Computed values

r2SCAN meta-GGA predicts that hexagonal InBO3 [P-62c, no. 190] has a density of 5.12 g/cm³, an energy above competing phases of 68 meV/atom and a cohesive energy of 5.64 eV/atom.
r2SCAN meta-GGA predicts that monoclinic Cu8Ga2Si [C2/m, no. 12] has a bulk modulus of 151 GPa.
r2SCAN, with independent particles predicts that tetragonal ThCo2Ge2 [I4/mmm, no. 139] (gap: HSE06, wavelength: 365, period: 100, width: 30, height: 225) has a film's refractive index n at 365 nm of 3.04 and a film's extinction coefficient k at 365 nm of 2.12.
r2SCAN meta-GGA predicts that Ti3Al [P63/mmc] has a phonon-limited resistivity at 300 K along the best direction in r2SCAN, with any correction for spin-orbit coupling of 27.92 μΩ cm.